Simulation summary

crystal & space group & method & result \\
\hline
CuMg$_{2}$Ca$_{2}$ & Cmc2$_{1}$ & r2SCAN meta-GGA & energy above the ground-state hull 67 meV per atom; E$_{coh}$ 2.35 eV atom⁻¹; density of states at the Fermi energy 0.54 per eV per atom; bare Sommerfeld coefficient 6.40 mJ/(mol K²); calculated density 2.45 g cm⁻³ \\
AgPd$_{2}$Ti & P4/mmm & r2SCAN meta-GGA & energy above the ground-state hull 61 meV per atom; E$_{coh}$ 4.36 eV atom⁻¹; density of states at the Fermi energy 0.57 per eV per atom; bare Sommerfeld coefficient 5.36 mJ/(mol K²); calculated density 9.75 g cm⁻³ \\
Al$_{4}$Au$_{3}$MgY$_{2}$ & P-4m2 & r2SCAN meta-GGA & energy above the ground-state hull 46 meV per atom; E$_{coh}$ 4.15 eV atom⁻¹; density of states at the Fermi energy 0.42 per eV per atom; bare Sommerfeld coefficient 9.9 mJ/(mol K²); calculated density 7.56 g cm⁻³; energy of formation including the spin-orbit interaction -0.719 eV atom⁻¹ \\
In$_{2}$Cu$_{5}$Sr & Immm & r2SCAN meta-GGA & energy above the ground-state hull 187 meV per atom; E$_{coh}$ 3.30 eV atom⁻¹; density of states at the Fermi energy 0.34 per eV per atom; bare Sommerfeld coefficient 6.48 mJ/(mol K²); calculated density 7.16 g cm⁻³ \\
Ir$_{4}$Mg$_{3}$Si & I4/mmm & r2SCAN meta-GGA & energy above the ground-state hull 23 meV per atom; E$_{coh}$ 5.32 eV atom⁻¹; density of states at the Fermi energy 0.25 per eV per atom; bare Sommerfeld coefficient 4.80 mJ/(mol K²); calculated density 12.9 g cm⁻³; energy of formation including the spin-orbit interaction -0.509 eV atom⁻¹ \\
SrLaB$_{2}$O$_{6}$ & C2/c & r2SCAN meta-GGA & energy above the ground-state hull 122 meV per atom; E$_{coh}$ 6.43 eV atom⁻¹; density of states at the Fermi energy 0.22 per eV per atom; bare Sommerfeld coefficient 5.1 mJ/(mol K²); calculated density 4.14 g cm⁻³ \\
AlRuMnTi & F-43m & r2SCAN meta-GGA & energy above the ground-state hull 16 meV per atom; E$_{coh}$ 5.03 eV atom⁻¹; density of states at the Fermi energy 0.48 per eV per atom; bare Sommerfeld coefficient 4.52 mJ/(mol K²); calculated density 6.86 g cm⁻³ \\
SrCuS2 & Cmcm & r2SCAN meta-GGA & energy above the ground-state hull 66 meV per atom; E$_{coh}$ 4.21 eV atom⁻¹; density of states at the Fermi energy 0.14 per eV per atom; bare Sommerfeld coefficient 1.32 mJ/(mol K²); calculated density 3.88 g cm⁻³ \\
SnNiSe & P2$_{1}$3 & r2SCAN meta-GGA & energy above the ground-state hull 14 meV per atom; E$_{coh}$ 3.83 eV atom⁻¹; density of states at the Fermi energy 0.19 per eV per atom; bare Sommerfeld coefficient 1.35 mJ/(mol K²); calculated density 7.65 g cm⁻³; energy of formation including the spin-orbit interaction -0.345 eV atom⁻¹ \\
Zr2ZnC & Cmcm & r2SCAN meta-GGA & energy above the ground-state hull 11 meV per atom; E$_{coh}$ 5.80 eV atom⁻¹; density of states at the Fermi energy 0.37 per eV per atom; bare Sommerfeld coefficient 3.52 mJ/(mol K²); calculated density 6.60 g cm⁻³ \\
PbEu & P4/mmm & r2SCAN meta-GGA & energy above the ground-state hull 0.0 meV per atom; E$_{coh}$ 3.21 eV atom⁻¹; density of states at the Fermi energy 0.42 per eV per atom; bare Sommerfeld coefficient 2.00 mJ/(mol K²); calculated density 9.54 g cm⁻³; energy of formation including the spin-orbit interaction -0.747 eV atom⁻¹ \\
Al$_{2}$Mn$_{3}$Ge & Cmmm & r2SCAN meta-GGA & energy above the ground-state hull 20 meV per atom; E$_{coh}$ 3.71 eV atom⁻¹; density of states at the Fermi energy 0.42 per eV per atom; bare Sommerfeld coefficient 5.88 mJ/(mol K²); calculated density 5.81 g cm⁻³ \\
Cu$_{3}$RhTi$_{2}$ & Fddd & r2SCAN meta-GGA & energy above the ground-state hull 80 meV per atom; E$_{coh}$ 4.68 eV atom⁻¹; density of states at the Fermi energy 0.69 per eV per atom; bare Sommerfeld coefficient 9.78 mJ/(mol K²); calculated density 8.00 g cm⁻³ \\
AuCoSe$_{4}$ & P2/m & r2SCAN meta-GGA & energy above the ground-state hull 0.0 meV per atom; E$_{coh}$ 3.27 eV atom⁻¹; density of states at the Fermi energy 0.06 per eV per atom; bare Sommerfeld coefficient 0.84 mJ/(mol K²); calculated density 7.56 g cm⁻³; energy of formation including the spin-orbit interaction -0.226 eV atom⁻¹ \\
Hf3VIn2C2 & P3m1 & r2SCAN meta-GGA & energy above the ground-state hull 45 meV per atom; E$_{coh}$ 6.16 eV atom⁻¹; density of states at the Fermi energy 0.33 per eV per atom; bare Sommerfeld coefficient 6.24 mJ/(mol K²); calculated density 10.47 g cm⁻³; energy of formation including the spin-orbit interaction -0.687 eV atom⁻¹ \\
Ge$_{13}$Si$_{18}$P & Pm & r2SCAN meta-GGA & energy above the ground-state hull 34 meV per atom; E$_{coh}$ 4.29 eV atom⁻¹; density of states at the Fermi energy 0.09 per eV per atom; bare Sommerfeld coefficient 7.0 mJ/(mol K²); calculated density 3.66 g cm⁻³ \\
ordered SrMg$_{1.5}$Cd$_{0.5}$ & R-3m & r2SCAN meta-GGA & energy above the ground-state hull 15 meV per atom; E$_{coh}$ 1.81 eV atom⁻¹; density of states at the Fermi energy 0.73 per eV per atom; bare Sommerfeld coefficient 5.13 mJ/(mol K²); calculated density 3.31 g cm⁻³ \\
Al$_{2}$YLa & Amm2 & r2SCAN meta-GGA & energy above the ground-state hull 49 meV per atom; E$_{coh}$ 4.23 eV atom⁻¹; density of states at the Fermi energy 0.70 per eV per atom; bare Sommerfeld coefficient 6.56 mJ/(mol K²); calculated density 4.19 g cm⁻³ \\
Co$_{6}$Y$_{3}$Ge$_{5}$ & Pmmn & r2SCAN meta-GGA & energy above the ground-state hull 58 meV per atom; E$_{coh}$ 4.77 eV atom⁻¹; density of states at the Fermi energy 0.41 per eV per atom; bare Sommerfeld coefficient 13.4 mJ/(mol K²); calculated density 7.29 g cm⁻³ \\
InZn$_{6}$Ag$_{6}$ & Immm & r2SCAN meta-GGA & energy above the ground-state hull 26 meV per atom; E$_{coh}$ 2.21 eV atom⁻¹; density of states at the Fermi energy 0.22 per eV per atom; bare Sommerfeld coefficient 6.6 mJ/(mol K²); calculated density 8.99 g cm⁻³ \\
Pt$_{7}$HfGe$_{2}$ & I4/mmm & r2SCAN meta-GGA & energy above the ground-state hull 17 meV per atom; E$_{coh}$ 6.13 eV atom⁻¹; density of states at the Fermi energy 0.25 per eV per atom; bare Sommerfeld coefficient 5.8 mJ/(mol K²); calculated density 17.13 g cm⁻³; energy of formation including the spin-orbit interaction -0.700 eV atom⁻¹ \\
Sn$_{3}$AlTi$_{2}$ & Amm2 & r2SCAN meta-GGA & energy above the ground-state hull 79 meV per atom; E$_{coh}$ 4.02 eV atom⁻¹; density of states at the Fermi energy 0.38 per eV per atom; bare Sommerfeld coefficient 5.40 mJ/(mol K²); calculated density 6.73 g cm⁻³; energy of formation including the spin-orbit interaction -0.228 eV atom⁻¹ \\
Zn$_{2}$Au$_{8}$Y & C2/m & r2SCAN meta-GGA & energy above the ground-state hull 22 meV per atom; E$_{coh}$ 3.49 eV atom⁻¹; density of states at the Fermi energy 0.21 per eV per atom; bare Sommerfeld coefficient 5.5 mJ/(mol K²); calculated density 15.31 g cm⁻³; energy of formation including the spin-orbit interaction -0.363 eV atom⁻¹ \\
InZrTe2 & P-3m1 & r²SCAN+rVV10 & energy above the ground-state hull 61 meV per atom; E$_{coh}$ 4.14 eV atom⁻¹; density of states at the Fermi energy 0.40 per eV per atom; bare Sommerfeld coefficient 3.80 mJ/(mol K²); calculated density 6.48 g cm⁻³; energy of formation including the spin-orbit interaction -0.727 eV atom⁻¹ \\
RhCoCr$_{2}$ & Pmmm & r2SCAN meta-GGA & energy above the ground-state hull 122 meV per atom; E$_{coh}$ 4.24 eV atom⁻¹; density of states at the Fermi energy 0.88 per eV per atom; bare Sommerfeld coefficient 8.28 mJ/(mol K²); calculated density 8.53 g cm⁻³ \\
AuSe$_{2}$Br & Cm & r²SCAN+rVV10 & energy above the ground-state hull 23 meV per atom; E$_{coh}$ 2.79 eV atom⁻¹; density of states at the Fermi energy 0.04 per eV per atom; bare Sommerfeld coefficient 0.44 mJ/(mol K²); calculated density 7.20 g cm⁻³; energy of formation including the spin-orbit interaction -0.119 eV atom⁻¹ \\
SnSc$_{6}$As$_{2}$Se$_{3}$ & C2/m & r2SCAN meta-GGA & energy above the ground-state hull 37 meV per atom; E$_{coh}$ 4.97 eV atom⁻¹; density of states at the Fermi energy 0.37 per eV per atom; bare Sommerfeld coefficient 10.6 mJ/(mol K²); calculated density 5.02 g cm⁻³; energy of formation including the spin-orbit interaction -1.572 eV atom⁻¹ \\
Pt$_{2}$Ni$_{2}$Co$_{3}$ & C2/m & r2SCAN meta-GGA & energy above the ground-state hull 36 meV per atom; E$_{coh}$ 5.06 eV atom⁻¹; density of states at the Fermi energy 0.84 per eV per atom; bare Sommerfeld coefficient 13.93 mJ/(mol K²); calculated density 13.33 g cm⁻³; energy of formation including the spin-orbit interaction -0.079 eV atom⁻¹ \\
Ti3CN2 & Immm & r2SCAN meta-GGA & energy above the ground-state hull 0.0 meV per atom; E$_{coh}$ 6.86 eV atom⁻¹; density of states at the Fermi energy 0.36 per eV per atom; bare Sommerfeld coefficient 5.04 mJ/(mol K²); calculated density 5.25 g cm⁻³ \\
RuAg$_{3}$I$_{2}$Cl$_{6}$ & C2/m & r²SCAN+rVV10 & energy above the ground-state hull 11 meV per atom; E$_{coh}$ 2.85 eV atom⁻¹; density of states at the Fermi energy 0.40 per eV per atom; bare Sommerfeld coefficient 11.3 mJ/(mol K²); calculated density 4.93 g cm⁻³; energy of formation including the spin-orbit interaction -0.598 eV atom⁻¹ \\
AuPtRhZr & Pmmm & r2SCAN meta-GGA & energy above the ground-state hull 1 meV per atom; E$_{coh}$ 5.90 eV atom⁻¹; density of states at the Fermi energy 0.10 per eV per atom; bare Sommerfeld coefficient 0.92 mJ/(mol K²); calculated density 14.86 g cm⁻³; energy of formation including the spin-orbit interaction -0.843 eV atom⁻¹ \\
La2PdAu3Ge4 & P4mm & r2SCAN meta-GGA & energy above the ground-state hull 0.0 meV per atom; E$_{coh}$ 4.50 eV atom⁻¹; density of states at the Fermi energy 0.39 per eV per atom; bare Sommerfeld coefficient 9.1 mJ/(mol K²); calculated density 10.2 g cm⁻³; energy of formation including the spin-orbit interaction -0.735 eV atom⁻¹ \\